Computed values

MACE-MPA-0 (machine-learned potential) gives Ir$_3$PtSn$_8$ (#221) a shear modulus (VRH average) of 29.16 GPa, an isotropic Young's modulus in the Voigt–Reuss–Hill (VRH) scheme of 79.24 GPa, a highest zone-center phonon frequency of the computed cell of 150.9 cm^-1, a PtSn$_2$–IrSn$_2$ mixing energy (Fm$\bar{3}$m endmembers as reference) of -10.55 meV atom⁻¹, a ν$_{VRH}$ of 0.359 and a longitudinal sound speed in the polycrystalline material of 3.508 km/s.
r2SCAN+U gives In$_2$CrVO$_6$ (#146) (at 300 K) a lattice component of thermal conductivity (κ$_l$) of 11 W/(m K), an isotopically pure lattice thermal conductivity of 11 W/(m K), a phonon thermal conductivity κ$_{ph}$ in grains of size 100 nm of 5.9 W/(m K), a thermal diffusivity due to phonons of 3.7 mm²/s, a C$_V$ per unit volume of 2.86 MJ/(m³ K) and a heat-capacity-weighted anharmonic phonon linewidth as a percentage of frequency of 1.7.
DFT (r2SCAN) predicts that NaLuAs$_2$O$_7$ (#5) has a distance to the convex hull of 5 meV atom⁻¹, an E$_{coh}$ of 4.97 eV atom⁻¹ and a density of 4.97 g/cm³.
r2SCAN+rVV10 gives Mg(ClO3)2·2H2O (P21/c) a stiffness matrix element C$_{44}$ of 21.8 GPa, a stiffness matrix element C$_{55}$ of 21.0 GPa, a stiffness matrix element C$_{66}$ of 12.1 GPa, a stiffness matrix element C$_{15}$ of 5.4 GPa, a stiffness matrix element C$_{25}$ of 1.6 GPa and a stiffness matrix element C$_{35}$ of 3.8 GPa.
DFT (r2SCAN) predicts that Nd3MnAlS7 (P6_3, #173) has a 1D u$_{rms}$(Nd) at 298 K of 0.091 Å, a 1D u$_{rms}$(Mn) at 298 K of 0.101 Å, a 1D u$_{rms}$(Al) at 298 K of 0.089 Å and a 1D u$_{rms}$(S) at 298 K of 0.091 Å.
r2SCAN+rVV10 gives RbPaI$_6$ (#12) a hole effective mass along the b axis of 0.64 mₑ, a hole eff. mass (5° from [10$\bar{1}$]) of 1.3 mₑ and a hole eff. mass (18° from [101]) of 3.3 mₑ.
DD-RSH-CAM with spin-orbit coupling predicts that SrCa$_2$WN$_4$ (#61) has a computed DD-RSH-CAM direct–fundamental gap difference E$_g$,dir − E$_g$ of 0.01 eV.
hybrid DFT (HSE06) gives the Se–vacancy complex (Se$_{P}$–V$_{P}$) in zinc-blende indium phosphide (remark: shallow levels aren't counted) an upper limit of the stable charge-state range of 2 e.
DFT (r2SCAN) gives silver pyrosulfate (Ag$_2$S$_2$O$_7$) (#2) a formation enthalpy of -1.08 eV atom⁻¹.
r2SCAN+rVV10 predicts that Gd2PI2 (P-3m1) (orbitals: Gd I P) has a P p-orbital character of the states at E$_F$ in the freestanding monolayer of 3 %.
r2SCAN+rVV10 gives a trigonal Ta$_2$N(0001)/W(111) (Im$\bar{3}$m) stack, coincidence cell 3 a work of interfacial separation of 5.08 J/m^2, a d$_{min}$ (film–substrate) of 2.53 Å and a ΔΦ (film relative to the substrate) of 0.804 eV.
vdW-DF-cx gives fluorite CdF2 (Fm-3m) an elastic stiffness c33 of 178 GPa, an elastic stiffness c44 of 20.1 GPa and an elastic stiffness c66 of 20.1 GPa. When it is measured, the C44 is 22 GPa (fluorite, single crystal, 295 K).
DFT-PBEsol gives Ca$_2$ZrPbO$_6$ (#146) a length of lattice vector a of 5.684 Å, a length of lattice vector c of 14.53 Å, a density of 5.816 g/cm³, an average nearest-neighbor distance ⟨d$_{NN}$⟩ of 2.137 Å and an average distance between Ca and its 6 nearest neighbours of 2.376 Å.
PBE0 gives the N–Si complex (N$_{O}$–Si$_{Al}$) in alpha-aluminum oxide (#167) (remark: N_O–Si_Al(+4) may not be converged) a (+4/+3) charge transition level above the VBM of 0.89 eV.
r2SCAN+U+rVV10 predicts that K$_2$Co(CO$_3$)$_2$·4H$_2$O (#14) has a bulk modulus B$_0$ of 34 GPa.
r2SCAN with HSE06's shift gives amorphous Si34Sn7Te59 (remark: a learned potential made the glass; this method failed a lab check: Tauc gap, between like materials) a computed Tauc gap of 1.126 eV.
r2SCAN+U gives Mn3(AsO4)2 (P21/c) a computed bandgap energy of 2.08 eV.
DFT (r2SCAN) gives K3GdGe3O8(OH)2 (Pnma) a modulus of the hydrogen nuclear quadrupole coupling e²Qq/h of 0.184 MHz and a position of the highest-frequency peak in the hydrogen NQR spectrum of 0.143 MHz.
r2SCAN+D4 gives the SbS(0001) surface (#164) a WF of 5.02 eV.
hybrid DFT (HSE06) predicts that the C–P complex (C$_{Si}$–P$_{Ge}$) in zinc-blende SiGe (#216) (an ordered alloy) (remark: C_Si–P_Ge(-1) can rearrange into a lower defect) has a net magnetic moment of the defect with charge -1 of 0 μB.
r2SCAN+D3(BJ)-ATM predicts that BiGaO$_3$ (#8) (at 3 GPa) has a lowest zone-center optical phonon frequency (negative if imaginary) of 73.90 cm^-1, an orientationally averaged electronic relative permittivity ε$_r$,∞ of 5.239 and a n$_{avg}$ (long-wavelength limit, mean over directions) of 2.289.
DFT (r2SCAN) predicts that Y5Co2Au2 (P-1) has a 4d-projected local density of states at the Fermi level per eV per yttrium atom of 0.82, a 3d-projected local density of states at the Fermi level per eV per cobalt atom of 0.66 and a 5d-projected local density of states at the Fermi level per eV per gold atom of 0.058.
TM gives lanthanum orthoantimonate (LaSbO$_4$) (#15) (remark: doubtful) a harmonic average of the effective mass of holes over crystal directions of 1.878 mₑ.
DFT (r2SCAN) gives NiCu$_5$Ge$_2$ (#55) a plasma energy of 6.33 eV, an RMS Fermi velocity of 7.04 ×10⁵ m/s, a ρ·λ of 9.02 ×10⁻¹⁶ Ω m², a lowest plasma frequency ω$_p$ of 5.95 eV, a max. plasma freq. of 6.60 eV and a product of resistivity and electron mean free path along the most favourable axis of 8.16 ×10⁻¹⁶ Ω m².
DFT-PBEsol predicts that the Rb$_2$CdO$_2$(010) surface (#60) (9.5 Å film) has a surface ionisation energy of 3.08 eV.
DFT (r2SCAN) gives YZr$_3$ (#59) a DOS at E$_F$ of 0.74 per eV per atom.
Boltzmann equation in the hybrid HSE06 predicts that YZnPO (R-3m) has a coherence fraction κ$_C$/κ$_L$ at 300 K (HSE06, BTE) of 2.71 %, an anisotropy factor κ$_{lat}$(max)/κ$_{lat}$(min) at T = 300 K from the BTE with the HSE06 hybrid functional of 1.44, a HSE06 Boltzmann-transport lattice thermal conductivity κ$_l$ along the poorest-conducting direction at 300 K of 6.07 W/(m K), a mode-averaged relative phonon linewidth ⟨Γ/ω⟩ (HSE06 + BTE, 300 K) of 2.25 % and an average lattice thermal conductivity at 300 K (HSE06) of 7.84 W/(m K).
HISS gives a Cu substitutional on Au (site 2 of 3) in Au$_6$Si (#123) (1 in 24) a density of electronic states g(E) within roughly 0.4 eV on either side of the Fermi level of 0.254 states/eV per atom.
hybrid DFT (HSE06) predicts that Pd$_2$NiAu (#166) (remark: doubtful: the cells may be in different spin or electronic states, so their differences needn't come from the stated change) has a density of electronic states g(E) within roughly 0.2 eV on either side of the Fermi level of 0.273 states/eV per atom, a spin polarization near E$_F$ of -18.56 % and a largest on-site spin moment of 1.397 μB.
DFT (r2SCAN) gives SrCuTiSe$_3$ (#63) a V$_{zz}$ at the Sr nucleus of -1.02 ×10²¹ V/m², a η$_Q$(Sr) of 0.78, a modulus of the strontium nuclear quadrupole coupling e²Qq/h of 7.56 MHz, a position of the highest-frequency peak in the strontium NQR spectrum of 1.19 MHz, a V$_{zz}$ at the Cu nucleus of 0.079 ×10²¹ V/m² and a η$_Q$(Cu) of 0.62.
MACE-MPA-0 (machine-learned potential) gives MoMn$_3$S$_4$ (#215) a lowest zone-center optical phonon frequency (negative if imaginary) of 48.10 cm^-1.
DFT (r2SCAN) predicts that Sr$_3$ZrSi$_2$O$_9$ (#14) has a splitting of the top two valence bands of 0.00 eV.